DFT results

Bi2IrO5 (C2/c) was studied in DFT-r2SCAN, where its cell volume (32 atoms) equals 437.4 Å³.
Within DFT-r2SCAN, triclinic BaRe$_{2}$O$_{8}$·H$_{2}$O (No. 2) is found to have a unit-cell volume (56 atoms) of 841.7 Å³.
Within DFT-HSE06, tetragonal Ba$_{2}$LaCu$_{2}$TaO$_{8}$ (No. 123) is found to have a volume of the conventional unit cell (Z = 1) of 190.3 Å³ and a volume per atom of 13.59 Å³.
Within PET-OMAD-S (machine-learned potential), orthorhombic Si$_{3}$CSn$_{2}$ (No. 44) is found to have a unit cell volume (12 atoms) of 244.1 Å³ and a volume per atom of 20.34 Å³.
monoclinic gallium niobate (No. 12) was studied in DFT-r2SCAN, where its cell volume V equals 298.6 Å³, its number of formula units Z equals 4 and its volume per atom equals 12.44 Å³.
hexagonal Ni$_{3}$Pd (No. 187) was studied in EAM (force field), where its cell volume equals 48.57 Å³ and its number of formula units Z equals 1.
Within DFT-PBEsol, BaAl2S4 (P4/nbm) is found to have a unit cell volume (Z = 2) of 346.1 Å³.
cubic selenium (No. 221) was studied in PBE+D3, where its unit cell volume equals 22.12 Å³ and its number of atoms in the cell equals 1.
Ga4Al2NSb5 (P3m1) was studied in SevenNet-0 (machine-learned potential), where its conventional cell volume (12 atoms) equals 326.6 Å³.
Within DFT-HSE06, Nb2VMn3 (P4/mmm) is found to have a conventional cell volume of 79.60 Å³ and a number of formula units Z of 1.
LaFeMnSi2 (F222) was studied in PET-OMat-S (machine-learned potential), where its volume of the conventional unit cell equals 335.6 Å³ and its number of atoms in the cell equals 20.
Within DFT-r2SCAN, tetragonal Co$_{2}$NiSn (No. 123) is found to have a unit cell volume of 52.13 Å³, a number of atoms in the cell of 4 and a volume per atom of 13.03 Å³.